DFT results

Within r2SCAN+SOC, free holes in monoclinic SrGeO$_3$ (C2/c) is found to have a highest power factor over relaxation time (300 K) of 11 ×10¹⁰ W/(m K² s), a highest power factor over relaxation time (600 K) of 14 ×10¹⁰ W/(m K² s) and a highest power factor over relaxation time (900 K) of 14 ×10¹⁰ W/(m K² s).
Electrons in the conduction band of orthorhombic AuCsS (Cmcm) was studied in HSE06+SOC, where its highest power factor over relaxation time (300 K) equals 4.5 ×10¹⁰ W/(m K² s), its highest power factor over relaxation time (600 K) equals 17 ×10¹⁰ W/(m K² s) and its highest power factor over relaxation time (900 K) equals 33 ×10¹⁰ W/(m K² s).
Electrons in rock-salt LaSb (Fm-3m) was studied in HSE06+SOC, where its highest power factor over relaxation time (300 K) equals 2.8 ×10¹⁰ W/(m K² s), its highest power factor over relaxation time (600 K) equals 10 ×10¹⁰ W/(m K² s) and its highest power factor over relaxation time (900 K) equals 22 ×10¹⁰ W/(m K² s).
Free holes in monoclinic Na$_2$Sb$_2$C$_2$O$_4$F$_6$ (C2/c) was studied in HSE06+SOC, where its highest power factor over relaxation time (300 K) equals 7.0 ×10¹⁰ W/(m K² s), its highest power factor over relaxation time (600 K) equals 14 ×10¹⁰ W/(m K² s) and its highest power factor over relaxation time (900 K) equals 18 ×10¹⁰ W/(m K² s).
Free holes in orthorhombic WO$_3$ (P2$_1$2$_1$2$_1$) was studied in r2SCAN+SOC, where its highest power factor over relaxation time (300 K) equals 17 ×10¹⁰ W/(m K² s), its highest power factor over relaxation time (600 K) equals 43 ×10¹⁰ W/(m K² s) and its highest power factor over relaxation time (900 K) equals 62 ×10¹⁰ W/(m K² s).
Electrons in the conduction band of monoclinic NbO$_2$ (P2/c) was studied in r2SCAN+SOC (remark: The undoped crystal's own electrons and holes change the coefficient by 10 μV/K or more up to 10²¹ per cm³ at 300 K, up to 10²¹ at 600 K and up to 10²¹ at 900 K, and the second set's often at heavier doping and lower temperature too. Those values, of which some even have their sign reversed, hang on the overlap, and on giving electrons and holes the same relaxation time. r2SCAN can close a real gap), where its highest power factor over relaxation time (300 K) equals 1.0 ×10¹⁰ W/(m K² s), its highest power factor over relaxation time (600 K) equals 2.2 ×10¹⁰ W/(m K² s) and its highest power factor over relaxation time (900 K) equals 3.0 ×10¹⁰ W/(m K² s).
Electrons in the conduction band of zircon-type ZrSiO$_4$ was studied in HSE06+SOC, where its highest power factor over relaxation time (300 K) equals 32 ×10¹⁰ W/(m K² s), its highest power factor over relaxation time (600 K) equals 51 ×10¹⁰ W/(m K² s) and its highest power factor over relaxation time (900 K) equals 55 ×10¹⁰ W/(m K² s).
Within HSE06+SOC, free holes in langasite-type SnGa$_5$La$_3$O$_{14}$ is found to have a highest power factor over relaxation time (300 K) of 14 ×10¹⁰ W/(m K² s), a highest power factor over relaxation time (600 K) of 17 ×10¹⁰ W/(m K² s) and a highest power factor over relaxation time (900 K) of 16 ×10¹⁰ W/(m K² s).